formula, space group, case, functional, remark, result
Ba3WC3, P63, -, DFT-r2SCAN, -, elastic shear modulus 10 GPa; E 28 GPa
PdS2 on PtTeS, -, -, r2SCAN+rVV10, -, interlayer binding energy 16.85 meV/Å^2; interface spacing 3.075 Å; interfacial dipole -0.312 eV
tetragonal lead titanate, -, +2.25% shear strain between [110] and [001], DFT-r2SCAN, doubtful, average electron effective mass 0.99 m₀
Zr5Mn4Au, P4/mmm, -, DFT-r2SCAN, -, elastic shear modulus 42.5 GPa; E 110 GPa; Poisson ratio 0.30; density ρ 7.57 g/cm^3; modulus of hydrostatic compression 90.8 GPa; universal anisotropy factor AU 1.4